Computed values

formula & space group & functional & mean imaginary dielectric constant ε₂ due to interband transitions at wavelengths of 800 to 2500 nm \\
\hline
Zr2GeC MAX phase & - & r2SCAN & 21 \\
tetragonal MgPdPt6 intermetallic & P4/mmm & r2SCAN & 66 \\
Zr6CuSb2 & P-62m & r2SCAN & 30 \\
orthorhombic MnNi4Ir intermetallic & Cmmm & r2SCAN & 61 \\
hexagonal Zr3Cu2In3 intermetallic & P-62m & r2SCAN & 31 \\
tetragonal TiVGa intermetallic & P4/nmm & r2SCAN & 30 \\
trigonal Sr6Rh2Au intermetallic & P-31m & r2SCAN & 24 \\
monoclinic Ti3Ga7 intermetallic & C2/m & r2SCAN & 36 \\